Simulation summary

Task: estimate the PBE+D3 result for tetragonal CaMgF4 (#123).
Answer: unit cell volume 73.48 Å³, number of atoms in the cell 6 and volume per atom 12.25 Å³

Q: What does r2SCAN give for orthorhombic Ba2WO3N (#71)?
A: The cell volume V (14 atoms) is 219.0 Å³.

Q: What does r2SCAN give for rhombohedral Li4ScPu3Se8 (#166)?
A: The unit-cell volume (hexagonal axes) is 1128 Å³, the number of formula units Z is 3 and the volume per atom is 23.50 Å³.

Task: estimate the PET-OMAD-S (machine-learned potential) result for rhombohedral Cd2RuZn3 (#166).
Answer: unit cell volume (hexagonal axes, Z = 3) 283.5 Å³

Q: What does r2SCAN give for orthorhombic CeRhCu (#62)?
A: The cell volume is 219.6 Å³, the number of atoms in the cell is 12 and the volume per atom is 18.30 Å³.

Q: What does r2SCAN+D3(BJ) give for NbSTe (R3m)?
A: The unit-cell volume (hexagonal axes, Z = 3) is 209.2 Å³ and the volume per atom is 23.24 Å³.

Q: What does PBEsol give for trigonal MgHgSe2 (#156)?
A: The unit cell volume is 110.3 Å³, the number of formula units Z is 1 and the volume per atom is 27.58 Å³.

Q: What does PBEsol give for hexagonal Ge6SiO8 (#186)?
A: The conventional cell volume (30 atoms) is 477.1 Å³.

Q: What does r2SCAN+rVV10 give for RbSiHSe (P21/m)?
A: The unit cell volume (Z = 2) is 198.0 Å³.

Q: What does r2SCAN give for tetragonal LaHfTa5Mo3 (#129)?
A: The cell volume (Z = 2) is 386.0 Å³.

Task: estimate the r2SCAN result for tetragonal NaBa2PbH (#123).
Answer: volume of the unit cell (5 atoms) 156.0 Å³ and volume per atom 31.20 Å³

Q: What does r2SCAN+rVV10 give for monoclinic RbSnCl3 (#14)?
A: The unit-cell volume is 613.4 Å³ and the number of atoms in the cell is 20.

Q: What does PBEsol give for laurionite-type HPbOBr?
A: The unit-cell volume is 295.9 Å³ and the number of formula units Z is 4.

Task: estimate the r2SCAN+D4 result for orthorhombic Ag3SbTe3 (#62).
Answer: cell volume V (28 atoms) 824.9 Å³ and volume per atom 29.46 Å³

Task: estimate the r2SCAN+rVV10 result for tetragonal LiZnGaAs2 (#115).
Answer: cell volume 96.20 Å³ and number of formula units Z 1

Q: What does MACE-MPA-0 (machine-learned potential) give for tetragonal CaCd2As2 (#139)?
A: The unit-cell volume (10 atoms) is 251.6 Å³.